First-principles data

* CsFeSiO4 in Pna21: r2SCAN unit-cell volume (Z = 4) 485.2 Å³
* cubic Mn3RhSi in P2_13, no. 198: r2SCAN unit-cell volume 276.4 Å³, number of formula units Z 4
* Pt3PdSb8 in R-3: MACE-MPA-0 (machine-learned potential) unit-cell volume (hexagonal axes, Z = 3) 846.3 Å³
* monoclinic AgMoP2Se6 in C2, no. 5: rev-vdW-DF2 unit-cell volume 475.0 Å³, number of atoms in the cell 20
* tetragonal TaI4 in P4/mcc, no. 124: PBE unit-cell volume (10 atoms) 507.6 Å³
* orthorhombic SbNO in I2_12_12_1, no. 24: SevenNet-l3i5 (machine-learned potential) unit-cell volume 245.5 Å³, number of formula units Z 4
* CsCl-type RuSi: LDA unit-cell volume 24.37 Å³, number of formula units Z 1
* Au2CuAl in Cmmm: r2SCAN unit-cell volume (8 atoms) 121.5 Å³
* orthorhombic InVO4: r²SCANh unit-cell volume 322.6 Å³, number of formula units Z 4
* O3-LiVO2: revPBE unit-cell volume (hexagonal axes, 12 atoms) 109.1 Å³, volume per atom 9.090 Å³
* tetragonal Fe5CoPd2Ni2 in P4/mmm, no. 123: PET-OMat-S (machine-learned potential) unit-cell volume 123.1 Å³, number of formula units Z 1
* monoclinic Mg2VN3 in Cc, no. 9: r2SCAN unit-cell volume (24 atoms) 238.1 Å³
* rhombohedral ZnPS3 in R-3, no. 148: BEEF-vdW unit-cell volume (hexagonal axes, 30 atoms) 648.4 Å³
* rhombohedral BaNi3O7 in R-3, no. 148: r²SCAN+U unit-cell volume (hexagonal axes, Z = 6) 856.0 Å³
* tetragonal Na3BrI2 in I4/mmm, no. 139: PET-OMAD-S (machine-learned potential) unit-cell volume 368.5 Å³, number of atoms in the cell 12
* monoclinic CsTlTeSe2 in C2/m, no. 12: r²SCAN+rVV10 unit-cell volume 703.1 Å³, number of formula units Z 4, volume per atom 35.15 Å³
* monoclinic TlSiTe3 in C2/m, no. 12: LDA unit-cell volume 606.1 Å³, number of formula units Z 4, volume per atom 30.31 Å³
* cubic perovskite AgZnF3: r2SCAN unit-cell volume (5 atoms) 63.26 Å³, volume per atom 12.65 Å³
* tetragonal Sb2GaAs3 in I-4m2, no. 119: PBE unit-cell volume (12 atoms) 356.4 Å³
* tetragonal Ba4Zn in I4/m, no. 87: BEEF-vdW unit-cell volume 505.0 Å³, number of atoms in the cell 10
* tetragonal Na3TaSe4 in I-42m, no. 121: PBEsol unit-cell volume 510.7 Å³, number of formula units Z 2
* fct CoPt: MEAM (force field) unit-cell volume 27.01 Å³, number of formula units Z 1
* orthorhombic Cs2AgTaS4 in Fddd, no. 70: AM05 unit-cell volume 2102 Å³, number of atoms in the cell 64, volume per atom 32.84 Å³
* hexagonal MoNbS2Se2 in P-6m2, no. 187: r²SCAN+D3(BJ) unit-cell volume 119.5 Å³, number of atoms in the cell 6